First-principles data

crystal & space group & functional & result \\
\hline
rhombohedral cadmium tin phosphide (CdSnP$_2$) & No. 160 & DFT (PBEsol) & unit cell volume (hexagonal axes) 303.8 Å³; number of formula units Z 3; volume per atom 25.32 Å³ \\
trigonal SnInZnMg & No. 156 & HSE06 hybrid DFT & unit cell volume (4 atoms) 98.06 Å³ \\
orthorhombic NbTa$_2$B$_2$ & No. 65 & r2SCAN meta-GGA & unit cell volume (20 atoms) 252.4 Å³; volume per atom 12.62 Å³ \\
CdHPO3 & R-3 & r2SCAN meta-GGA & unit cell volume (hexagonal axes) 1339 Å³; number of atoms in the cell 108; volume per atom 12.40 Å³ \\
cubic calcium (Ca) & No. 223 & r2SCAN meta-GGA & unit cell volume (8 atoms) 346.8 Å³ \\
tetragonal Mn$_4$Li$_2$GeSbN$_2$ & No. 123 & r2SCAN meta-GGA & unit cell volume (10 atoms) 130.7 Å³ \\
orthorhombic GaNiSbS$_4$ & No. 62 & r²SCAN+rVV10 & unit cell volume 588.8 Å³; number of formula units Z 4; volume per atom 21.03 Å³ \\
orthorhombic AgNa$_2$CsCl$_4$ & No. 63 & r²SCAN+rVV10 & unit cell volume 858.9 Å³; number of atoms in the cell 32; volume per atom 26.84 Å³ \\
In2Al5P3As4 & R3m & DFT-LDA & unit cell volume (hexagonal axes, 42 atoms) 956.8 Å³ \\
β-yttrium pyrosilicate & - & PET-OMat-S+D3(BJ) (machine-learned potential) & unit cell volume 288.1 Å³; number of formula units Z 2; volume per atom 13.09 Å³ \\
rhombohedral Sr$_2$KO$_6$I & No. 148 & SevenNet-l3i5 (machine-learned potential) & unit cell volume (hexagonal axes) 486.3 Å³; number of atoms in the cell 30; volume per atom 16.21 Å³ \\
tetragonal Ga$_3$NbTi$_4$ & No. 139 & LAK & unit cell volume 266.8 Å³; number of formula units Z 2 \\
BiSeI & Pnma & optB86b-vdW & unit cell volume 393.1 Å³; number of atoms in the cell 12 \\
Li2Ni23O24 & P2/m & r²SCANh & unit cell volume 437.6 Å³; number of formula units Z 1; volume per atom 8.930 Å³ \\
HfZr2S5Se & P3m1 & PET-OMat-S+D3(BJ) (machine-learned potential) & unit cell volume (9 atoms) 199.4 Å³ \\
Nd2Ge2O7 & Fd-3m & r²SCAN+rVV10 & unit cell volume (88 atoms) 1043 Å³ \\
wurtzite magnesium telluride & - & r2SCAN meta-GGA & unit cell volume 135.9 Å³; number of atoms in the cell 4; volume per atom 33.98 Å³ \\
tetragonal InBaI$_2$F & No. 129 & optB86b-vdW & unit cell volume (Z = 2) 328.3 Å³ \\
trigonal SnPtAuIn & No. 156 & r2SCAN meta-GGA & unit cell volume 85.41 Å³; number of atoms in the cell 4 \\
orthorhombic sodium nickelate (NaNiO$_2$) & No. 59 & r²SCAN+rVV10 & unit cell volume 76.93 Å³; number of atoms in the cell 8 \\
rhombohedral Al$_2$Mn$_6$BC & No. 166 & r2SCAN meta-GGA & unit cell volume (hexagonal axes, 60 atoms) 763.7 Å³; volume per atom 12.73 Å³ \\
trigonal Ag$_2$NaCsSe$_2$ & No. 164 & r2SCAN meta-GGA & unit cell volume 160.9 Å³; number of formula units Z 1 \\
orthorhombic ScO$_2$H$_2$Br & No. 62 & r²SCAN+rVV10 & unit cell volume (24 atoms) 270.7 Å³ \\
β-beryllia & - & DFT (PBEsol) & unit cell volume 57.19 Å³; number of atoms in the cell 8; volume per atom 7.149 Å³ \\